First-principles data

ZrNb2Ga (Cmcm, No. 63)
functional: r²SCAN
plasma frequency: 4.08 eV
root-mean-square Fermi velocity: 3.70 ×10⁵ m/s
bulk resistivity × electron mean free path: 12.0 ×10⁻¹⁶ Ω m²
minimum unscreened plasma frequency: 2.67 eV
largest intraband plasma frequency: 5.21 eV
resistivity–mean free path product along the best axis: 7.51 ×10⁻¹⁶ Ω m²

Fm-3m Pt(100) on Pnma Ru4Si3(001)
functional: r²SCAN+rVV10
work of separation (WoS): 4.51 J/m^2
shortest nearest-neighbor distance across the interface: 2.22 Å
contact potential difference Φ(film) − Φ(substrate): 1.22 eV

Sc4Cu3Au2 (C2/m, No. 12)
functional: r²SCAN
average net Bader charge per Sc atom: 1.56 e
average net Bader charge per Cu atom: -0.87 e
average net Bader charge per Au atom: -1.81 e

half-Heusler NbCoSb
functional: r²SCAN
distance between the nearest cobalt and antimony atoms: 2.58 Å
distance between the nearest niobium and cobalt atoms: 2.58 Å

ordered Ta0.5Nb0.5MoS4 (Pmm2, No. 25), Bi_Nb, substituted fraction x = 1/4
functional: HSE06+D3(BJ)
energy of substitution: 4.98 eV

Rb3BiO3 (P213, No. 198), temp. 300 K
functional: r²SCAN
cubic-to-harmonic force ratio in percent at classical thermal displacements: 25
four-phonon percentage of the total scattering rate of heat-carrying phonons: 19
tunnelling contribution as a percentage of thermal conductivity: 28

AgScV2Te4 (P21/m, No. 11)
functional: r²SCAN
rigidity modulus: 27 GPa
tensile modulus: 67 GPa

WRu6Ti5 (Cmmm, No. 65)
functional: optB86b-vdW
N(E) within ~0.4 eV of EF: 0.819 states/eV per atom

ZrNb3(PO4)6 (R3, No. 146)
functional: r²SCAN
ab-plane hole mass: 18 m_0
c-axis hole effective mass: 6.2 m_0

Pt2In2O7 (Fd-3m, No. 227)
functional: r²SCAN
√⟨u²⟩ per Cartesian component for Pt at 0 K: 0.023 Å
√⟨u²⟩ per Cartesian component for In at 0 K: 0.033 Å
√⟨u²⟩ per Cartesian component for O at 0 K: 0.050 Å

InAl5P2As4 (P3m1), neutral Al-on-In antisite, 48-atom cell
functional: r²SCAN
calculated largest Eg near the Fermi energy: 1.242 eV
calculated highest occupied to lowest unoccupied eigenvalue gap: 1.242 eV

NiTi6N7 (P21/m, No. 11)
functional: r²SCAN
enthalpy of formation: -1.64 eV/atom

Nb2AuGa3 (P63/mmc)
functional: r²SCAN
enthalpy of formation: -0.33 eV/atom

YInTeS (R3m, No. 160)
functional: r²SCAN+rVV10
rigidity modulus: 16.4 GPa
tensile modulus: 42.0 GPa
Poisson's ratio ν: 0.28
theoretical density: 5.07 g cm⁻³
bulk modulus: 30.2 GPa
Ranganathan–Ostoja-Starzewski anisotropy index: 0.45

Mn2TiSe6 (C2/m, No. 12)
functional: r²SCAN+rVV10
calculated bandgap: 0.00 eV

BiGa2Al(BO3)4 (C2, No. 5)
functional: r²SCAN
number of 4p electrons per gallium atom in filled states: 0.8
band center ε_4p − E_VBM of occupied Ga states: -4.98 eV
number of 3p electrons per aluminum atom in filled states: 0.7
band center ε_3p − E_VBM of occupied Al states: -5.03 eV
number of 2p electrons per boron atom in filled states: 1.0
band center ε_2p − E_VBM of occupied B states: -5.08 eV

Hf2MoO6 (P-1, No. 2), temp. 600 K
functional: r²SCAN+U
lattice thermal conductivity along the a axis within a single 100 nm grain: 8.3 W m-1 K-1
intragranular κ_lat along the b axis (grain size 100 nm): 5.0 W m-1 K-1
single-grain lattice thermal conductivity κl (c axis, 100 nm grain): 5.6 W m-1 K-1

Ta3FeAl2C (Fd-3m)
functional: r²SCAN
volume: 13.8 Å3/atom

PtPdNi2 (R-3m), spins ferromagnetic
functional: GGA-PBEsol
N(E) within ~0.4 eV of EF: 1.522 states/eV per atom
spin polarisation near the Fermi level: -43.98 %
maximum site-projected spin moment: 0.753 Bohr magnetons

BaAu2GeSe2S2 (C2), at 600 K
functional: r²SCAN+rVV10
lattice thermal conductivity along the a axis within a single 100 nm grain: 0.58 W m-1 K-1
intragranular κ_lat along the b axis (grain size 100 nm): 0.27 W m-1 K-1
single-grain lattice thermal conductivity κl (c axis, 100 nm grain): 0.80 W m-1 K-1

Zr5Pb3 (P63/mcm)
functional: r²SCAN
optical reflectivity R at 450 nm: 43 %
optical reflectivity R at 550 nm: 52 %
optical reflectivity R at 633 nm: 53 %
optical reflectivity R at 650 nm: 54 %

SrAg2Te2(10-12) slab (P-3m1, No. 164), outermost layer Te, subsurface Ag
functional: r²SCAN+rVV10
direction-averaged surface stress (tensile positive): 0.2 N/m

GaSiPS (P3m1, No. 156), temp. 600 K
functional: r²SCAN+rVV10
median speed of heat-carrying phonons along the lowest-κ direction: 1.5 km s⁻¹
median lifetime of heat-carrying phonons along the direction of lowest thermal conductivity: 45 ps

TiZnGaAl (Pmmm, No. 47)
functional: r²SCAN
bulk modulus K: 118 GPa